Mn$_3$Au$_5$ (P4/mmm, No. 123) by r2SCAN meta-GGA => net magnetization 0.0 Bohr magnetons per atom
ZrPd6Ga (Cmmm), Cmmm order by HISS (remark: doubtful: it includes the strain energy of another functional's geometry) => ΔE relative to the P4/mmm configuration 30.76 meV per atom
TlNbO2F2 (Amm2) by r2SCAN meta-GGA => r2SCAN high-frequency relative permittivity 3.89
MgZrNi2Bi2 (I-42d), (001) surface, ending in half a plane of Ni over MgZrBi2 by r2SCAN meta-GGA => offset of the empty surface band minimum below the bulk CBM 0.16 eV, direction-averaged surface stress (tensile positive) 0.2 N/m
HgGa$_4$As$_4$S (11-23) surface (R3m, No. 160) by r2SCAN+rVV10 => specific surface energy 0.8 J/m^2
orthorhombic yttrium manganate (Pnma, No. 62), at 600 kelvin by r2SCAN+U => median phonon mean free path for heat conduction 9.3 nm, thermal-conductivity-weighted median phonon group velocity 3.3 km/s, median relaxation time τ of the heat carriers 2.6 ps
Pd$_4$PtAg (Fddd, No. 70) by r2SCAN meta-GGA => magnetic polarization J 0.19 T, spin polarisation at the Fermi level -52 %
InGa$_6$N$_7$ (R3m, No. 160), -1.5% [1-100] uniaxial strain by r2SCAN meta-GGA => V/N 12 A^3/atom